[HSE06 + spin-orbit coupling] Sn2SeS3 (Cm), electrons: highest power factor over relaxation time (300 K) = 15 ×10¹⁰ W/(m K² s), highest power factor over relaxation time (600 K) = 41 ×10¹⁰ W/(m K² s), highest power factor over relaxation time (900 K) = 70 ×10¹⁰ W/(m K² s)
[r2SCAN + spin-orbit coupling] ordered CuGaTe0.5S1.5 (#5), free holes (remark: The undoped crystal's own electrons and holes change the coefficient by 10 μV/K or more up to 10¹⁸ per cm³ at 900 K, and the second set's often at heavier doping and lower temperature too. Those values hang on the gap, and on giving electrons and holes the same relaxation time. r2SCAN usually makes a gap too narrow. HSE06 gives these bands a gap of 1.74 eV): highest power factor over relaxation time (with a coefficient of at least 100 microvolt per K, 300 K) = 9.9 ×10¹⁰ W/(m K² s)